Calculations on Ag1 F6 Sr2 in P-1 with HSE06 yield a calculated band gap of 2.94 eV.
With r2SCAN, we obtain for enargite-type Cu3PSe4 a density of 5.47 g/cm³, an energy above competing phases of -18 meV/atom and a cohesive energy of 3.35 eV/atom.
Calculations on IrPdAs in P4/nmm with r2SCAN yield a bulk modulus of 177 GPa.
Calculations on the N-Zr pair (N_i–Zr_Al) in Al1 N1 with HSE06 (remark: another spin is within 0.1 eV) yield a net spin moment (charge +2) of 2 μB.
With HSE06, we obtain for a B atom occupying a C lattice site (next to 1 Si, 2 Ti and 1 W) in C4 Si1 Ti2 W1 in Pm (1 of 16 replaced) a density of states within about 0.4 eV of the Fermi level of 0.213 states/eV per atom.
Calculations on La1 N1 Sn1 Y2 in P4/mmm with r2SCAN yield a reflectance (450 nm) of 41 %, a reflectance (550 nm) of 35 %, a reflectance (633 nm) of 29 % and a reflectance (650 nm) of 30 %.
Calculations on Ba5 Ga5 Pb1 in P-6m2 with r2SCAN yield a bulk modulus of 32 GPa.
With HSE06+BSE, we obtain for CdHfF6 in Fm-3m a binding energy of the lowest direct exciton of 2.269 eV, an energy of the lowest bright exciton of 6.677 eV and a refractive index at 589 nm with excitons of 1.504.
With r²SCAN+rVV10, we obtain for CsCd4P3 in P4/mmm a rms displacement along one axis at 0 K (Cs) of 0.051 Å, a rms displacement along one axis at 0 K (Cd) of 0.046 Å and a rms displacement along one axis at 0 K (P) of 0.055 Å.
With r2SCAN, we obtain for Mn2 S4 Ti1 in Cm (T = 300 K) a lattice thermal conductivity (a) of 1.4 W/(m K), a lattice thermal conductivity (b) of 2.7 W/(m K) and a lattice thermal conductivity (c) of 1.4 W/(m K).
Calculations on amorphous Si48Te23Se29 (at.%) with r²SCAN+rVV10 (remark: a learned potential made the glass) yield a density of 3.63 g/cm³.
Calculations on Ba4 Nb9 O18 Zr1 in I4/mmm with r²SCAN, for the best-conducting or the mean polarisation yield a photon energy at which transitions between bands give an ε2 of 1 for the best-conducting or the mean polarisation of 0.42 eV.